Ba3SrPtHg3 (R-3m); r²SCAN+rVV10; total magnetic moment per formula unit 0.00 μB
YFeC2 (Amm2); HSE (remark: other calculations of this phase find no net moment); net magnetisation per formula unit 1.99 μB
Si4BC4S (P3m1); r²SCAN+rVV10; net magnetic moment 0.00 μB/formula unit
GdPd2Si2 (I4/mmm); PBEsol+U (remark: other calculations of this phase find no net moment); total magnetic moment 7.13 μB/formula unit